Formula  Symmetry  Theory  Remark  Result  lab value
Tl$_2$Tb$_2$HfSe$_6$  C2/m, monoclinic  r2SCAN+rVV10  4f levels left out  energy above hull 23 meV/atom; density 7.06 g/cm³; formation energy with spin-orbit coupling -1.541 eV/atom  -
K$_2$PdP$_2$  Cmcm, orthorhombic  r2SCAN+rVV10  -  energy above hull 0.0 meV/atom; cohesive energy 3.30 eV/atom; density 3.19 g/cm³  density 3.142 g/cm³ (K2PdAs2 type, X-ray)
double perovskite LiNd$_2$OsO$_6$  -  DFT-r2SCAN  4f levels left out  energy above hull 0.0 meV/atom; density 7.96 g/cm³; net moment without 4f moments 0.00 μB per formula unit; formation energy with spin-orbit coupling -2.660 eV/atom  -
C$_6$H$_5$BrN$_2$O$_2$  Pna2$_1$, orthorhombic  r2SCAN+rVV10  -  energy above hull 436 meV/atom; cohesive energy 4.77 eV/atom; density 2.08 g/cm³  -